Compound & Space group & Case & lab value & Method & Remark & Result \\
\hline
CaF2-type CoSi$_{2}$ & - & - & Debye temperature 520 K (calorimetric, low-temperature specific heat) & SevenNet-0 (machine-learned potential) & - & speed of sound (longitudinal, polycrystalline) 5.841 km/s; aggregate shear-wave velocity V$_{S}$ 1.597 km/s; Debye temperature from elastic wave velocities 231.6 K \\
orthorhombic RbNa$_{2}$H$_{3}$ & Immm & under uniaxial strain of +1.5% in the [001] direction & - & GGA-PBEsol & - & lowest optical phonon frequency at Γ (imaginary shown as negative) 72.76 1/cm \\
tetragonal Ni$_{9}$Zn$_{2}$Ga & P4/mmm & - & - & r2SCAN + spin-orbit coupling & - & magnetocrystalline anisotropy K -0.065 MJ/m³; MAE -0.0059 meV per magnetic atom; spin magnetization μ₀M 0.35 T \\
CaF2 & Fm-3m & V migration by the interstitial mechanism, fluorite-type, charge +2, unpaired electrons: 3 & - & r²SCAN & r2SCAN's barrier changed by -0.35 eV from the smaller supercell to the larger, so it may not be converged in the cell's size & migration barrier for 3D diffusion 2.42 eV \\